{"compound": "Li4Ge", "space_group": "Pnma", "method": "r2SCAN", "unit cell volume [Å³]": 323.0, "number of formula units Z": 4}
{"compound": "Lu8Zr7N6", "space_group": "R3m", "method": "r2SCAN", "unit cell volume (hexagonal axes, 63 atoms) [Å³]": 1150, "volume per atom [Å³]": 18.25}
{"compound": "Hg5BeSe2Te4", "space_group": "P3m1", "method": "MACE-MPA-0 (machine-learned potential)", "unit cell volume (12 atoms) [Å³]": 390.4, "volume per atom [Å³]": 32.53}
{"compound": "SnSi3O8", "space_group": "P3m1", "method": "MACE-MPA-0+D3(BJ) (machine-learned potential)", "unit cell volume [Å³]": 235.5, "number of formula units Z": 1}
{"compound": "CrP4", "space_group": "C2/c", "method": "vdW-DF3-opt2", "unit cell volume [Å³]": 296.8, "number of atoms in the cell": 20}
{"compound": "L12-ordered CoNi3", "method": "EAM (force field)", "unit cell volume (4 atoms) [Å³]": 43.84, "volume per atom [Å³]": 10.96}
{"compound": "VReMoO8", "space_group": "P3m1", "method": "vdW-DF2", "unit cell volume (11 atoms) [Å³]": 178.1}
{"compound": "Pt2Se3Te", "space_group": "P3m1", "method": "r2SCAN+D3(BJ)", "unit cell volume [Å³]": 130.1, "number of formula units Z": 1, "volume per atom [Å³]": 21.68}